CaIr2B2 (Fddd) was studied in r²SCAN, where its Ca 3d partial density of states at the Fermi level per eV per Ca atom equals 0.11, its Ir 5d partial density of states at the Fermi level per eV per Ir atom equals 0.15 and its B 2p partial density of states at the Fermi level per eV per B atom equals 0.11.
Within r²SCAN, Cu2Au2Sb (P4/mbm) is found to have a Cu 3d partial density of states at the Fermi level per eV per Cu atom of 0.095, an Au 5d partial density of states at the Fermi level per eV per Au atom of 0.085, a Sb 5s partial density of states at the Fermi level per eV per Sb atom of 0.070 and a Sb 5p partial density of states at the Fermi level per eV per Sb atom of 0.57.
Within r²SCAN, Ti10Ge3As3 (P-62m) is found to have a Ti 3d partial density of states at the Fermi level per eV per Ti atom of 0.98, a Ge 4s partial density of states at the Fermi level per eV per Ge atom of 0.007, a Ge 4p partial density of states at the Fermi level per eV per Ge atom of 0.059, an As 4s partial density of states at the Fermi level per eV per As atom of 0.009 and an As 4p partial density of states at the Fermi level per eV per As atom of 0.051.
Ca8PdPt2 (Cm) was studied in r²SCAN, where its Ca 3d partial density of states at the Fermi level per eV per Ca atom equals 0.32, its Pd 4d partial density of states at the Fermi level per eV per Pd atom equals 0.057 and its Pt 5d partial density of states at the Fermi level per eV per Pt atom equals 0.078.
Within r2SCAN+rVV10, Ni2IrTe6 (P-31m) is found to have a Ni 3d partial density of states at the Fermi level per eV per Ni atom of 0.36, an Ir 5d partial density of states at the Fermi level per eV per Ir atom of 0.20, a Te 5s partial density of states at the Fermi level per eV per Te atom of 0.018 and a Te 5p partial density of states at the Fermi level per eV per Te atom of 0.36.
Ba8MgAu2 (C2/m) was studied in r²SCAN, where its Ba 5d partial density of states at the Fermi level per eV per Ba atom equals 1.08 and its Au 5d partial density of states at the Fermi level per eV per Au atom equals 0.057.
Within r²SCAN, Hf4Ti2Al3C3 (C2/c) is found to have a Hf 5d partial density of states at the Fermi level per eV per Hf atom of 0.44, a Ti 3d partial density of states at the Fermi level per eV per Ti atom of 0.61, an Al 3p partial density of states at the Fermi level per eV per Al atom of 0.14 and a C 2p partial density of states at the Fermi level per eV per C atom of 0.034.
ZnAs (Cm) was studied in r²SCAN, where its Zn 3d partial density of states at the Fermi level per eV per Zn atom equals 0.005, its As 4s partial density of states at the Fermi level per eV per As atom equals 0.005 and its As 4p partial density of states at the Fermi level per eV per As atom equals 0.16.
BaMg3Zn2 (C2/m) was studied in r²SCAN, where its Ba 5d partial density of states at the Fermi level per eV per Ba atom equals 1.34 and its Zn 3d partial density of states at the Fermi level per eV per Zn atom equals 0.006.
Zr6CoZn5 (Immm) was studied in r²SCAN, where its Zr 4d partial density of states at the Fermi level per eV per Zr atom equals 0.77, its Co 3d partial density of states at the Fermi level per eV per Co atom equals 0.18 and its Zn 3d partial density of states at the Fermi level per eV per Zn atom equals 0.009.
Within r²SCAN, Y12Ni6Ag (Im-3) is found to have an Y 4d partial density of states at the Fermi level per eV per Y atom of 0.96, a Ni 3d partial density of states at the Fermi level per eV per Ni atom of 0.42 and an Ag 4d partial density of states at the Fermi level per eV per Ag atom of 0.018.
Sr2PtIn6 (P-3m1) was studied in r²SCAN, where its Sr 4d partial density of states at the Fermi level per eV per Sr atom equals 0.46, its Pt 5d partial density of states at the Fermi level per eV per Pt atom equals 0.36, its In 5s partial density of states at the Fermi level per eV per In atom equals 0.078 and its In 5p partial density of states at the Fermi level per eV per In atom equals 0.38.
Ba8RhPt3 (R-3m) was studied in r2SCAN+rVV10, where its Ba 5d partial density of states at the Fermi level per eV per Ba atom equals 0.45, its Rh 4d partial density of states at the Fermi level per eV per Rh atom equals 0.084 and its Pt 5d partial density of states at the Fermi level per eV per Pt atom equals 0.033.
Within r²SCAN, BaIrN (P4_2/mmc) is found to have a Ba 5d partial density of states at the Fermi level per eV per Ba atom of 0.26, an Ir 5d partial density of states at the Fermi level per eV per Ir atom of 0.45 and a N 2p partial density of states at the Fermi level per eV per N atom of 0.22.
BaAu3Sb (Cmcm) was studied in r2SCAN+rVV10, where its Ba 5d partial density of states at the Fermi level per eV per Ba atom equals 0.33, its Au 5d partial density of states at the Fermi level per eV per Au atom equals 0.091, its Sb 5s partial density of states at the Fermi level per eV per Sb atom equals 0.025 and its Sb 5p partial density of states at the Fermi level per eV per Sb atom equals 0.55.
CoIrBi6 (C2/m) was studied in r2SCAN+rVV10, where its Co 3d partial density of states at the Fermi level per eV per Co atom equals 0.043, its Ir 5d partial density of states at the Fermi level per eV per Ir atom equals 0.025, its Bi 6s partial density of states at the Fermi level per eV per Bi atom equals 0.002 and its Bi 6p partial density of states at the Fermi level per eV per Bi atom equals 0.044.
Sc8CP3S3 (R-3m) was studied in r²SCAN, where its Sc 3d partial density of states at the Fermi level per eV per Sc atom equals 0.78, its C 2p partial density of states at the Fermi level per eV per C atom equals 0.030, its P 3p partial density of states at the Fermi level per eV per P atom equals 0.077 and its S 3p partial density of states at the Fermi level per eV per S atom equals 0.064.
LaAu3Sn (Cmcm) was studied in r²SCAN, where its La 5d partial density of states at the Fermi level per eV per La atom equals 0.64, its La 4f partial density of states at the Fermi level per eV per La atom equals 0.10, its Au 5d partial density of states at the Fermi level per eV per Au atom equals 0.066, its Sn 5s partial density of states at the Fermi level per eV per Sn atom equals 0.078 and its Sn 5p partial density of states at the Fermi level per eV per Sn atom equals 0.60.
Within r²SCAN, La3Co2Si3 (P2_1/m) is found to have a La 5d partial density of states at the Fermi level per eV per La atom of 0.43, a La 4f partial density of states at the Fermi level per eV per La atom of 0.061, a Co 3d partial density of states at the Fermi level per eV per Co atom of 0.62 and a Si 3p partial density of states at the Fermi level per eV per Si atom of 0.23.
Within r²SCAN, Ca2Zn3Sn6 (Cmcm) is found to have a Ca 3d partial density of states at the Fermi level per eV per Ca atom of 0.20, a Zn 3d partial density of states at the Fermi level per eV per Zn atom of 0.009, a Sn 5s partial density of states at the Fermi level per eV per Sn atom of 0.033 and a Sn 5p partial density of states at the Fermi level per eV per Sn atom of 0.27.
Within r²SCAN, Zr4MoAl3 (P4/mmm) is found to have a Zr 4d partial density of states at the Fermi level per eV per Zr atom of 0.70, a Mo 4d partial density of states at the Fermi level per eV per Mo atom of 0.63 and an Al 3p partial density of states at the Fermi level per eV per Al atom of 0.23.
Within r2SCAN+rVV10, Sc3Bi2 (P4/m) is found to have a Sc 3d partial density of states at the Fermi level per eV per Sc atom of 1.06, a Bi 6s partial density of states at the Fermi level per eV per Bi atom of 0.005 and a Bi 6p partial density of states at the Fermi level per eV per Bi atom of 0.077.
Cu2Ag7 (I4/mmm) was studied in r²SCAN, where its Cu 3d partial density of states at the Fermi level per eV per Cu atom equals 0.078 and its Ag 4d partial density of states at the Fermi level per eV per Ag atom equals 0.041.
La3Pt2Au3 (Cmcm) was studied in r²SCAN, where its La 5d partial density of states at the Fermi level per eV per La atom equals 0.71, its La 4f partial density of states at the Fermi level per eV per La atom equals 0.074, its Pt 5d partial density of states at the Fermi level per eV per Pt atom equals 0.13 and its Au 5d partial density of states at the Fermi level per eV per Au atom equals 0.050.